ZrTi5AlSb2 (Amm2) by r²SCAN -> conventional cell volume (18 atoms) 343.5 Å³
In6AlGaAs4Sb4 (#6) by PET-OMAD-S (machine-learned potential) -> unit cell volume 478.2 Å³, number of atoms in the cell 16
Tb2BeAl2B7 (#38) by r²SCAN -> unit cell volume 253.9 Å³, number of atoms in the cell 24, volume per atom 10.58 Å³
CuCNS (P63mc) by SevenNet-0 (machine-learned potential) -> volume of the conventional unit cell 140.0 Å³, number of formula units Z 2
TaNbSb2O10 (#6) by PET-OMat-S+D3(BJ) (machine-learned potential) -> unit-cell volume 195.7 Å³, number of atoms in the cell 14
ZrNbMo4 (P4/mmm) by r²SCAN -> unit cell volume 101.7 Å³, number of atoms in the cell 6
HgTe (F-43m) by PBEsol -> unit cell volume 278.1 Å³, number of atoms in the cell 8, volume per atom 34.76 Å³
Al2TiO5 (Amm2) by r2SCAN+rVV10 -> cell volume V (32 atoms) 324.8 Å³
InAu3O2 (#51) by SevenNet-0 (machine-learned potential) -> volume of the unit cell 217.2 Å³, number of formula units Z 2
AgGaTe2 (I-42d) by PET-OMat-S (machine-learned potential) -> conventional cell volume 507.4 Å³, number of formula units Z 4
YZr2Rh3 (#123) by PBEsol -> unit cell volume 108.3 Å³, number of atoms in the cell 6
WMoC (#160) by PBEsol -> cell volume (hexagonal axes, Z = 3) 109.7 Å³, volume per atom 12.19 Å³
Cr2Te3 (#163) by PET-OMat-S (machine-learned potential) -> cell volume V 506.8 Å³, number of formula units Z 4
TaMoPd4 (#47) by r²SCAN -> conventional cell volume 90.96 Å³, number of atoms in the cell 6, volume per atom 15.16 Å³
RhAgCu2 (#25) by PET-OMAD-S (machine-learned potential) -> cell volume V 53.43 Å³, number of atoms in the cell 4
ε-Cu3Sn (Pmmn) by PET-OMAD-S (machine-learned potential) -> conventional cell volume 110.3 Å³, number of atoms in the cell 8, volume per atom 13.79 Å³
cubic Cr3B7O13Br by r²SCAN -> cell volume V (192 atoms) 1784 Å³
La2PtSi2 (#12) by r²SCAN -> volume of the conventional unit cell (20 atoms) 474.6 Å³
BeMg3Se4 (#121) by vdW-DF3-opt2 -> cell volume (16 atoms) 380.8 Å³, volume per atom 23.80 Å³
W2SiGe (#47) by HSE06 -> volume of the conventional unit cell 59.51 Å³, number of formula units Z 1, volume per atom 14.88 Å³
SnSi3 (I-42d) by SCAN -> conventional cell volume (16 atoms) 370.6 Å³, volume per atom 23.16 Å³
TaHf2S2Se4 (Cm) by HSE06+D3(BJ) -> unit cell volume 387.5 Å³, number of atoms in the cell 18, volume per atom 21.53 Å³
K2FeScO4 (#82) by r2SCAN+rVV10 -> cell volume V 261.8 Å³, number of formula units Z 2
La9In4 (#87) by r²SCAN -> unit cell volume (Z = 2) 887.6 Å³, volume per atom 34.14 Å³
Ti4Ir3 (#139) by r²SCAN -> cell volume V 211.3 Å³, number of atoms in the cell 14
La2CoSi2 (C2/m) by r²SCAN -> conventional cell volume (Z = 4) 443.8 Å³
BaBeI4 (#62) by r2SCAN+rVV10 -> volume of the unit cell (Z = 4) 968.6 Å³, volume per atom 40.36 Å³
YAg5 (#12) by SevenNet-0 (machine-learned potential) -> volume of the unit cell 240.3 Å³, number of formula units Z 2
SbTe4 (#166) by rev-vdW-DF2 -> cell volume V (hexagonal axes, 30 atoms) 964.8 Å³
NaBaSb (#194) by r2SCAN+rVV10 -> cell volume (Z = 2) 207.0 Å³
C3H20Cl2N2O5Pt (#2) by r2SCAN+rVV10 -> volume of the unit cell (66 atoms) 579.5 Å³, volume per atom 8.780 Å³
Au2In5Sn3 (#1) by HSE06 -> cell volume V (10 atoms) 249.4 Å³